Simulation summary

In4SbS8 (space group Cm) / r2SCAN+rVV10 / B_0: 31 GPa
Ca₂PbSnTe₄ (space group R3̄m, rhombohedral), temperature: 900, bands: hse06, carriers: holes, doping: 19 / phonons at Γ and the response to a field (r2SCAN+rVV10) / static dielectric constant ε_s (AMSET input): 32.8 / effective polar optical phonon energy ħω_po: 18 meV
CeTi₄S₈ (space group R3̄m, rhombohedral) / r2SCAN / calculated band-gap energy: 0.00 eV
Ca2P (space group I4/mmm) / r2SCAN+rVV10 / electron population outside the atomic regions per formula unit: 0.39
CuZn₁₈W₁₇N₃₆ (space group P3m1, trigonal), (201̄) face / r2SCAN / surface energy: 1.98 J m-2
Cs3ZrOF5 (space group I4mm) / HSE06 / calculated E_g^dir: 6.01 eV / calculated band gap in the presence of spin-orbit coupling: 6.00 eV
Al₅Sb₃Te₃ (space group Pmm2, orthorhombic), at 600 kelvin / r2SCAN+rVV10 / grain-interior phonon thermal conductivity parallel to a at 100 nm grain size: 4.0 W/m-K / lattice thermal conductivity along the b axis within a single 100 nm grain: 1.6 W/m-K / lattice thermal conductivity κ_L of an individual 100 nm crystallite along the c axis: 2.0 W/m-K
ordered Ba₂Sb₀.₅As₀.₅ (space group Cmcm, orthorhombic) / r2SCAN / crystallographic density D_x: 5.029 g/cm3 / average nearest-neighbour interatomic distance: 3.456 Å / length of lattice vector a: 7.285 Å / unit-cell edge length b: 18.48 Å / unit-cell parameter c: 7.317 Å / average distance d_avg from As to the 9 nearest atoms: 3.623 Å